1. cubic Os7Sc4Ge6 (space group Im-3m, #229): r2SCAN meta-GGA unscreened intraband plasma energy 2.43 eV, energy of the lowest-lying plasmon 21.37 eV, α_s (opaque sample) 50 %, visible transmittance T_vis at a film thickness of 10 nm 25 %, mean imaginary dielectric constant ε₂ due to interband transitions at wavelengths of 800 to 2500 nm 24
2. cubic Laves phase Ni2La: HSEsol calculated band gap 0.00 eV [expt.: Ni2La (phase not stated): band gap 0 eV (a metal, no gap)]